Task: estimate the vdW-DF3-opt2 result for LiGaS2 (Pna21).
Answer: volume of the unit cell 319.5 Å³, number of atoms in the cell 16 and volume per atom 19.97 Å³

Q: What does DFT-PBEsol give for Cu2ZrS3 (C2/m)?
A: The volume of the unit cell (Z = 4) is 433.1 Å³ and the volume per atom is 18.04 Å³.

Task: estimate the MACE-MPA-0 (machine-learned potential) result for In4BP5 (I-4m2).
Answer: unit cell volume (20 atoms) 466.4 Å³

Task: estimate the DFT (r2SCAN) result for zinc metagermanate (Pnma).
Answer: volume of the conventional unit cell (20 atoms) 185.2 Å³

Q: What does DFT-PBEsol give for AgCuIn2Se4 (I-42m)?
A: The conventional cell volume is 409.5 Å³ and the number of atoms in the cell is 16.

Task: estimate the HISS result for Hf4TiZn5 (P4/mmm).
Answer: unit cell volume 173.2 Å³ and number of formula units Z 1

Task: estimate the DFT (LDA) result for Zr6ZnSn (Pm-3).
Answer: unit cell volume 162.5 Å³, number of formula units Z 1 and volume per atom 20.31 Å³

Q: What does MS1 give for cerium fluorosulfide (P63/mmc)?
A: The cell volume V is 113.2 Å³ and the number of formula units Z is 2.

Task: estimate the DFT-PBE result for Cs2SnBr3I3 (Fmm2).
Answer: unit cell volume 1599 Å³ and number of atoms in the cell 36

Q: What does DFT (r2SCAN) give for lanthanum oxytelluride (I4/mmm)?
A: The volume of the unit cell (10 atoms) is 224.6 Å³.

Q: What does HSEsol give for Ag8Br48Cs16LuSc7 (Fm-3m)?
A: The unit-cell volume (Z = 4) is 10410 Å³.

Q: What does DFT (r2SCAN) give for Al2Fe2Si3 (P1)?
A: The unit cell volume (Z = 2) is 201.3 Å³.

Q: What does DFT-PBEsol give for C4Ga3Hf8In (Imm2)?
A: The conventional cell volume is 519.8 Å³ and the number of atoms in the cell is 32.

Q: What does DFT (r2SCAN) give for Ba2BiTe4Tl (Cmmm)?
A: The volume of the unit cell is 648.3 Å³ and the number of atoms in the cell is 16.

Q: What does AM05 give for PbSeSn2Te2 (P3m1)?
A: The cell volume (Z = 1) is 182.0 Å³ and the volume per atom is 30.33 Å³.

Q: What does DFT (r2SCAN) give for F6HfZn (R-3)?
A: The volume of the unit cell (hexagonal axes, 24 atoms) is 348.0 Å³.

Task: estimate the DFT (r2SCAN) result for BeNi4Si (P4/mmm).
Answer: cell volume V 118.0 Å³ and number of formula units Z 2

Q: What does DFT-PBE give for KLaNb2O6 (P4/mmm)?
A: The volume of the unit cell is 133.4 Å³ and the number of formula units Z is 1.

Q: What does DFT (r2SCAN) give for ordered W0.1Mo0.9 (P4/mmm)?
A: The unit cell volume is 156.6 Å³ and the number of atoms in the cell is 10.

Task: estimate the DFT (r2SCAN) result for F6K2NaTl (Fm-3m).
Answer: volume of the unit cell (Z = 4) 657.2 Å³

Q: What does DFT (r2SCAN) give for AlCoV6 (Pm-3)?
A: The unit cell volume (Z = 1) is 103.2 Å³ and the volume per atom is 12.90 Å³.

Task: estimate the PET-MAD-S 1.6 (machine-learned potential) result for GeVZr (I4/mmm).
Answer: unit-cell volume (Z = 4) 203.4 Å³ and volume per atom 16.95 Å³

Q: What does r2SCAN+rVV10 give for CdGdRbSe3 (Cmcm)?
A: The unit-cell volume is 717.8 Å³ and the number of formula units Z is 4.

Q: What does DFT-PBEsol give for HfNi7 (P-6m2)?
A: The volume of the unit cell is 91.64 Å³, the number of formula units Z is 1 and the volume per atom is 11.46 Å³.

Task: estimate the r2SCAN+D3(BJ)-ATM result for Al2BaO6Ti (R32).
Answer: cell volume (hexagonal axes, 30 atoms) 320.7 Å³

Q: What does r2SCAN+U give for FeO8Se2Sr (P-1)?
A: The unit cell volume is 156.1 Å³ and the number of atoms in the cell is 12.

Task: estimate the DFT (r2SCAN) result for MgScSnZn (Pmmm).
Answer: volume of the unit cell 79.32 Å³ and number of formula units Z 1

Task: estimate the rev-vdW-DF2 result for F2H4O2Zn (C2/m).
Answer: conventional cell volume (Z = 2) 151.1 Å³ and volume per atom 8.395 Å³

Task: estimate the HSEsol result for CuRuSnZn (F-43m).
Answer: cell volume V (Z = 4) 232.3 Å³

Q: What does DFT (r2SCAN) give for AlCu8 (I4/mmm)?
A: The unit-cell volume is 211.0 Å³ and the number of atoms in the cell is 18.

Q: What does PBE0 give for B4Mn3 (Immm)?
A: The volume of the unit cell (14 atoms) is 122.9 Å³.

Task: estimate the r2SCAN+U+rVV10 result for Br4CsFeTl (P21/m).
Answer: unit cell volume (Z = 2) 482.3 Å³ and volume per atom 34.45 Å³